Crystal; Symmetry; Method; Result
NaSr3Br7; Cmcm; r2SCAN+rVV10; "average Bader charge of Na 0.88 e; average Bader charge of Sr 1.61 e; average Bader charge of Br -0.82 e"
Cs2Li2TiS4; P42/mcm; r2SCAN+rVV10; "average Bader charge of Cs 0.81 e; average Bader charge of Li 0.88 e; average Bader charge of Ti 1.76 e; average Bader charge of S -1.29 e"
Ba5La3Ga4O16; P1; DFT-r2SCAN; "average Bader charge of Ba 1.57 e; average Bader charge of La 2.17 e; average Bader charge of Ga 1.83 e; average Bader charge of O -1.36 e"
Sr2Ni3AuSb4; P-4m2; DFT-r2SCAN; "average Bader charge of Sr 1.41 e; average Bader charge of Ni -0.32 e; average Bader charge of Au -0.77 e; average Bader charge of Sb -0.27 e"
NdNiIn; P-62m; DFT-r2SCAN; "average Bader charge of Nd 1.35 e; average Bader charge of Ni -0.99 e; average Bader charge of In -0.36 e"
Zr5Fe6Al; Immm; DFT-r2SCAN; "average Bader charge of Zr 1.22 e; average Bader charge of Fe -1.08 e; average Bader charge of Al 0.40 e"
K2CaAs2O7; P21/c; DFT-r2SCAN; "average Bader charge of K 0.87 e; average Bader charge of Ca 1.66 e; average Bader charge of As 2.78 e; average Bader charge of O -1.28 e"
ZrNi4Al8; I4/mmm; DFT-r2SCAN; "average Bader charge of Zr 1.34 e; average Bader charge of Ni -2.46 e; average Bader charge of Al 1.06 e"
Rh2PdZn4; I4/mmm; DFT-r2SCAN; "average Bader charge of Rh -0.60 e; average Bader charge of Pd -0.51 e; average Bader charge of Zn 0.43 e"
Ba3Al(BO3)3; R-3; DFT-r2SCAN; "average Bader charge of Ba 1.61 e; average Bader charge of Al 2.60 e; average Bader charge of B 2.40 e; average Bader charge of O -1.63 e"
LiSrCuF6; P312; DFT-r2SCAN; "average Bader charge of Li 0.92 e; average Bader charge of Sr 1.76 e; average Bader charge of Cu 1.76 e; average Bader charge of F -0.74 e"
ScMnPd6; P4/mmm; DFT-r2SCAN; "average Bader charge of Sc 1.67 e; average Bader charge of Mn 0.96 e; average Bader charge of Pd -0.44 e"